Crystal & Space group & Case & Functional & Remark & Dissolution energy at saturation [eV] & Volume change ΔV [Å³ per solute atom] \\
\hline
tetragonal TiAl$_3$ & #139 & dilute Ni solute & DFT-r2SCAN & it replaces Al & 0.52 & -5.8 \\
rutile-type IrO$_2$ & - & dilute Ru solute & DFT-r2SCAN & it replaces Ir & -0.01 & -0.8 \\